Calculated properties

crystal  space group  functional  remark  result
Cr4Bi3YO12  Pm  r2SCAN+U and HSE06  signs depend on the cell's orientation  piezoelectric stress coefficient e31 -0.14 C/m2; piezoelectric stress coefficient e32 -0.27 C/m2; piezoelectric stress coefficient e33 -0.12 C/m2; piezoelectric stress coefficient e35 0.10 C/m2
Zn2SrBa2  Cmmm  r²SCAN  -  second-order elastic constant C44 10.6 GPa; second-order elastic constant C55 6.2 GPa; second-order elastic constant C66 11.4 GPa